| formula | space group | functional | energy above the ground-state hull [meV per atom] | E$_{coh}$ per atom [eV atom⁻¹] | N(E$_F$) [per eV per atom] | Sommerfeld parameter γ from the bare DOS at E$_F$ [mJ/(mol K²)] | ρ$_{calc}$ [g/cm^3] |
|---|---|---|---|---|---|---|---|
| Y$_2$MoRu$_3$ | R$\bar{3}$m | r²SCAN | 0.0 | 5.75 | 0.66 | 9.36 | 8.78 |